Crystal, Space group, Theory, Result
Ba₂Ge₂Bi, "Cmmm, orthorhombic", r2SCAN+rVV10, NN Ge–Ge separation 2.59 angstrom; minimum germanium–bismuth bond distance d_min 3.06 angstrom; minimum barium–germanium bond distance d_min 3.47 angstrom
Ba₂Ga₄AlGe₃, "P4̄m2, tetragonal", r2SCAN meta-GGA, spectral reflectance R(λ) at 450 nm 61 %; spectral reflectance R(λ) at 550 nm 58 %; spectral reflectance R(λ) at 633 nm 56 %; spectral reflectance R(λ) at 650 nm 56 %
NiAsO₃, "P1, triclinic", r2SCAN+U, elastic stiffness constant C45 -6.9 GPa; elastic stiffness constant C46 5.7 GPa; elastic stiffness constant C56 6.8 GPa
NiAsO4·H2O, C2/c, r2SCAN+U, net magnetic moment μ 0.00 Bohr magnetons per atom